DFT results

According to r2SCAN+rVV10, Sr3P2S8 (R-3c) has an energy above hull of 0.0 meV/atom, a cohesive energy of 4.32 eV/atom and a density of 2.87 g/cm³.